LaIn3S6 (P21/m)
functional: r2SCAN meta-GGA
cell volume (20 atoms): 452.6 Å³

MoZn₉ (R-3m, rhombohedral)
functional: DFT (PBEsol)
unit cell volume (hexagonal axes, Z = 6): 876.0 Å³
volume per atom: 14.60 Å³